Within r²SCAN, LaRh2Si (Cmcm) is found to have an interband ε2 (3 eV) of 14 and an interband ε2 (5 eV) of 7.2. Within r²SCAN, TiAu4Zn5 (P4/mmm) is found to have an interband ε2 (0.5 eV) of 105, an interband ε2 (0.75 eV) of 60, an interband ε2 (1 eV) of 42, an interband ε2 (1.25 eV) of 29, an interband ε2 (1.5 eV) of 20 and an interband ε2 (2 eV) of 17. Within r²SCAN, ScIrIn₅ (P4/mmm, tetragonal) is found to have an interband ε2 (3 eV) of 15 and an interband ε2 (5 eV) of 7.5. Sc₃Ru₂ (I4/mmm, tetragonal) was studied in r²SCAN, where its interband ε2 (3 eV) equals 12 and its interband ε2 (5 eV) equals 12. cubic Laves phase GdFe₂ was studied in r²SCAN, where its interband ε2 (3 eV) equals 17 and its interband ε2 (5 eV) equals 7.2. Within r²SCAN, La₄Au₉Al₁₃ (P6̄m2, hexagonal) is found to have an interband ε2 (0.5 eV) of 88, an interband ε2 (0.75 eV) of 58, an interband ε2 (1 eV) of 37, an interband ε2 (1.25 eV) of 27, an interband ε2 (1.5 eV) of 22 and an interband ε2 (2 eV) of 16. Rh₃CuIn₂ (P4/mmm, tetragonal) was studied in r²SCAN, where its interband ε2 (3 eV) equals 11 and its interband ε2 (5 eV) equals 6.0. Fe2Co3 (I4/mmm) was studied in r²SCAN, where its interband ε2 (3 eV) equals 21 and its interband ε2 (5 eV) equals 4.5. Within r²SCAN, YCuZn (P6̄2m, hexagonal) is found to have an interband ε2 (3 eV) of 8.9 and an interband ε2 (5 eV) of 5.9. HfMoFe₄ (F4̄3m, cubic) was studied in r²SCAN, where its interband ε2 (0.5 eV) equals 34, its interband ε2 (0.75 eV) equals 45, its interband ε2 (1 eV) equals 64, its interband ε2 (1.25 eV) equals 49, its interband ε2 (1.5 eV) equals 36 and its interband ε2 (2 eV) equals 29. Within r²SCAN, Zr2NbGe6 (C222) is found to have an interband ε2 (0.5 eV) of 43, an interband ε2 (0.75 eV) of 32, an interband ε2 (1 eV) of 32, an interband ε2 (1.25 eV) of 30, an interband ε2 (1.5 eV) of 31 and an interband ε2 (2 eV) of 27. Within r²SCAN+rVV10, Cs₃AgPb₂Br₉ (P3̄m1, trigonal) is found to have an interband ε2 (0.5 eV) of 1.9, an interband ε2 (0.75 eV) of 2.9, an interband ε2 (1 eV) of 4.8, an interband ε2 (1.25 eV) of 1.7, an interband ε2 (1.5 eV) of 0.78 and an interband ε2 (2 eV) of 0.49.